Computed values

| crystal | space group | system | functional | remark | result |
|---|---|---|---|---|---|
| AlF3 | Im-3 | holes | r²SCAN + spin-orbit coupling | The holes are so heavy that they may hop rather than move in bands, which the calculation assumes | highest power factor over relaxation time (300 K) 28 ×10¹⁰ W/(m K² s); highest power factor over relaxation time (600 K) 37 ×10¹⁰ W/(m K² s); highest power factor over relaxation time (900 K) 38 ×10¹⁰ W/(m K² s) |
| Cu₂P₇ | C2/m | electrons in the conduction band | HSE06 + spin-orbit coupling | - | highest power factor over relaxation time (300 K) 6.6 ×10¹⁰ W/(m K² s); highest power factor over relaxation time (600 K) 18 ×10¹⁰ W/(m K² s); highest power factor over relaxation time (900 K) 29 ×10¹⁰ W/(m K² s) |
| SrRh₂B₂ | Fddd | electrons in the conduction band | r²SCAN + spin-orbit coupling | The undoped crystal's own electrons and holes change the coefficient by 10 μV/K or more up to 10²¹ per cm³ at 300 K, up to 10²¹ at 600 K and up to 10²¹ at 900 K, and the second set's often at heavier doping and lower temperature too. Those values, of which some even have their sign reversed, hang on the overlap, and on giving electrons and holes the same relaxation time. r2SCAN can close a real gap. HSE06 gives these bands no gap | highest power factor over relaxation time (900 K) 0.020 ×10¹⁰ W/(m K² s) |
| Sn4GeSe5 | I4 | electrons | r²SCAN + spin-orbit coupling | The undoped crystal's own electrons and holes change the coefficient by 10 μV/K or more up to 10¹⁹ per cm³ at 600 K and up to 10²⁰ at 900 K, and the second set's often at heavier doping and lower temperature too. Those values hang on the gap, and on giving electrons and holes the same relaxation time. r2SCAN usually makes a gap too narrow. HSE06 gives these bands a gap of 0.34 eV | highest power factor over relaxation time (300 K) 14 ×10¹⁰ W/(m K² s); highest power factor over relaxation time (600 K) 36 ×10¹⁰ W/(m K² s); highest power factor over relaxation time (900 K) 67 ×10¹⁰ W/(m K² s) |
| La₂OS₂ | P2₁/c | electrons in the conduction band | r²SCAN + spin-orbit coupling | - | highest power factor over relaxation time (300 K) 13 ×10¹⁰ W/(m K² s); highest power factor over relaxation time (600 K) 23 ×10¹⁰ W/(m K² s); highest power factor over relaxation time (900 K) 26 ×10¹⁰ W/(m K² s) |
| thortveitite-type Y₂Si₂O₇ | - | electrons in the conduction band | HSE06 + spin-orbit coupling | - | highest power factor over relaxation time (with a coefficient of at least 100 microvolt per K, 600 K) 8.2 ×10¹⁰ W/(m K² s); highest power factor over relaxation time (with a coefficient of at least 100 microvolt per K, 900 K) 16 ×10¹⁰ W/(m K² s) |
| Cu₂CdSiTeSe₃ | Cm | holes in the valence band | r²SCAN + spin-orbit coupling | The undoped crystal's own electrons and holes change the coefficient by 10 μV/K or more up to 10¹⁸ per cm³ at 600 K and up to 10¹⁹ at 900 K, and the second set's often at heavier doping and lower temperature too. Those values, of which some even have their sign reversed, hang on the gap, and on giving electrons and holes the same relaxation time. r2SCAN usually makes a gap too narrow. HSE06 gives these bands a gap of 1.28 eV | highest power factor over relaxation time (with a coefficient of at least 100 microvolt per K, 300 K) 13 ×10¹⁰ W/(m K² s) |
| CuAuSe₄ | P2₁/m | electrons in the conduction band | HSE06 + spin-orbit coupling | - | highest power factor over relaxation time (600 K) 15 ×10¹⁰ W/(m K² s); highest power factor over relaxation time (900 K) 27 ×10¹⁰ W/(m K² s) |
| BaBOF₃ | P2₁/c | electrons in the conduction band | r²SCAN + spin-orbit coupling | - | highest power factor over relaxation time (with a coefficient of at least 100 microvolt per K, 300 K) 3.1 ×10¹⁰ W/(m K² s) |
| Bi₂GeSe₄ | R-3m | holes in the valence band | HSE06 + spin-orbit coupling | - | highest power factor over relaxation time (300 K) 25 ×10¹⁰ W/(m K² s); highest power factor over relaxation time (600 K) 67 ×10¹⁰ W/(m K² s); highest power factor over relaxation time (900 K) 92 ×10¹⁰ W/(m K² s) |
| enargite-type Cu₃SbS₄ | - | electrons in the conduction band | r²SCAN + spin-orbit coupling | The undoped crystal's own electrons and holes change the coefficient by 10 μV/K or more up to 10¹⁹ per cm³ at 300 K, up to 10²⁰ at 600 K and up to 10²¹ at 900 K, and the second set's often at heavier doping and lower temperature too. Those values hang on the gap, and on giving electrons and holes the same relaxation time. r2SCAN usually makes a gap too narrow. HSE06 gives these bands a gap of 0.49 eV | highest power factor over relaxation time (with a coefficient of at least 100 microvolt per K, 300 K) 11 ×10¹⁰ W/(m K² s) |
| HfZr₂Pt₄Sb₄ | I-42m | electrons in the conduction band | HSE06 + spin-orbit coupling | - | highest power factor over relaxation time (with a coefficient of at least 100 microvolt per K, 300 K) 2.5 ×10¹⁰ W/(m K² s); highest power factor over relaxation time (with a coefficient of at least 100 microvolt per K, 600 K) 26 ×10¹⁰ W/(m K² s) |
| Ag2SnTeS2 | Cmc21 | electrons | r²SCAN + spin-orbit coupling | The undoped crystal's own electrons and holes change the coefficient by 10 μV/K or more up to 10¹⁸ per cm³ at 900 K, and the second set's often at heavier doping and lower temperature too. Those values hang on the gap, and on giving electrons and holes the same relaxation time. r2SCAN usually makes a gap too narrow. HSE06 gives these bands a gap of 1.06 eV | highest power factor over relaxation time (with a coefficient of at least 100 microvolt per K, 600 K) 3.3 ×10¹⁰ W/(m K² s); highest power factor over relaxation time (with a coefficient of at least 100 microvolt per K, 900 K) 7.3 ×10¹⁰ W/(m K² s) |
| Ca₂ZrSi₄O₁₂ | P2₁/m | electrons in the conduction band | HSE06 + spin-orbit coupling | - | highest power factor over relaxation time (300 K) 2.5 ×10¹⁰ W/(m K² s); highest power factor over relaxation time (600 K) 4.6 ×10¹⁰ W/(m K² s); highest power factor over relaxation time (900 K) 5.5 ×10¹⁰ W/(m K² s) |
| CuTaF₆ | R-3 | electrons in the conduction band | HSE06 + spin-orbit coupling | The electrons are so heavy that they may hop rather than move in bands, which the calculation assumes | highest power factor over relaxation time (300 K) 12 ×10¹⁰ W/(m K² s); highest power factor over relaxation time (600 K) 10 ×10¹⁰ W/(m K² s); highest power factor over relaxation time (900 K) 8.2 ×10¹⁰ W/(m K² s) |
| KCu₃Se₂ | C2/m | electrons in the conduction band | HSE06 + spin-orbit coupling | - | highest power factor over relaxation time (300 K) 1.9 ×10¹⁰ W/(m K² s); highest power factor over relaxation time (600 K) 5.4 ×10¹⁰ W/(m K² s); highest power factor over relaxation time (900 K) 10 ×10¹⁰ W/(m K² s) |